Calculated properties

Task: estimate the r²SCAN+rVV10 result for monoclinic W₃Te₅S (Cm).
Answer: cell volume V (Z = 2) 446.7 Å³ and volume per atom 24.82 Å³

Q: What does PET-OMAD-S (machine-learned potential) give for monoclinic scandium monogermanide (P2₁/m)?
A: The cell volume V (4 atoms) is 74.19 Å³.

Task: estimate the MACE-MPA-0 (machine-learned potential) result for orthorhombic FeCoPdNi (Pmm2).
Answer: cell volume V (Z = 3) 150.2 Å³

Task: estimate the HSE06 result for tetragonal MgLi₂SbS₄ (I-42m).
Answer: cell volume V 365.3 Å³ and number of atoms in the cell 16

Q: What does r²SCAN give for orthorhombic scandium digermanide (Cmcm)?
A: The cell volume V (12 atoms) is 220.8 Å³.

Q: What does GGA-PBEsol give for monoclinic GaIn₃O₆ (Cm)?
A: The cell volume V (20 atoms) is 253.1 Å³ and the volume per atom is 12.66 Å³.

Q: What does MS0 give for orthorhombic CoPd₃ (Cmmm) (remark: doubtful: the cell isn't fully relaxed)?
A: The cell volume V is 110.1 Å³, the number of atoms in the cell is 8 and the volume per atom is 13.77 Å³.

Q: What does PET-OMAD-S (machine-learned potential) give for HfMoO5 (Pmn21)?
A: The cell volume V is 197.2 Å³ and the number of formula units Z is 2.

Task: estimate the r²SCAN result for triclinic CaAlO₂ (P1).
Answer: cell volume V 965.2 Å³ and number of atoms in the cell 76

Q: What does r²SCAN+U give for Mg2FeTaO6 (R3)?
A: The cell volume V (hexagonal axes) is 317.7 Å³ and the number of formula units Z is 3.

Q: What does LAK give for monoclinic Cs₄Sb₂O₅ (Cm)?
A: The cell volume V (Z = 2) is 608.8 Å³.

Q: What does GGA-PBEsol give for orthorhombic CdPb₃Te₄ (Pmm2)?
A: The cell volume V (8 atoms) is 257.7 Å³.

Task: estimate the PET-OMAD-S (machine-learned potential) result for tetragonal NaAgTe (P4/nmm).
Answer: cell volume V 149.4 Å³ and number of atoms in the cell 6

Task: estimate the PET-MAD-S 1.6 (machine-learned potential) result for Ga3Al2As5 (I-4m2).
Answer: cell volume V (20 atoms) 457.1 Å³

Q: What does SevenNet-l3i5 (machine-learned potential) give for TiGa3O6 (R3)?
A: The cell volume V (hexagonal axes) is 310.9 Å³, the number of formula units Z is 3 and the volume per atom is 10.36 Å³.

Task: estimate the r²SCAN+rVV10 result for monoclinic Cu₂Ga₂TaSe₅ (C2/m).
Answer: cell volume V (80 atoms) 1668 Å³ and volume per atom 20.85 Å³

Task: estimate the r²SCAN+D3(BJ)-ATM result for orthorhombic Lu₃NbO₇ (Cmcm).
Answer: cell volume V 545.6 Å³ and number of formula units Z 4

Q: What does PET-MAD-S 1.6 (machine-learned potential) give for rock-salt barium monoselenide (Fm-3m)?
A: The cell volume V is 292.3 Å³ and the number of formula units Z is 4.

Task: estimate the r²SCAN result for orthorhombic Fe₆CoIr (Cmmm).
Answer: cell volume V 194.1 Å³, number of atoms in the cell 16 and volume per atom 12.13 Å³

Task: estimate the r²SCAN+rVV10 result for MgThN2 (R-3m).
Answer: cell volume V (hexagonal axes) 175.9 Å³, number of formula units Z 3 and volume per atom 14.66 Å³

Q: What does LAK give for monoclinic dilead trioxide (P2₁/c)?
A: The cell volume V is 327.6 Å³ and the number of formula units Z is 4.

Task: estimate the r²SCAN-L result for cubic NbIrCu₄ (F-43m).
Answer: cell volume V 308.7 Å³, number of formula units Z 4 and volume per atom 12.86 Å³

Task: estimate the r²SCAN result for monoclinic Cs₂BaSrI₆ (P2₁/c).
Answer: cell volume V 1058 Å³, number of formula units Z 2 and volume per atom 52.89 Å³

Task: estimate the LAK result for t-platinum dibismuthide.
Answer: cell volume V 267.1 Å³ and number of atoms in the cell 9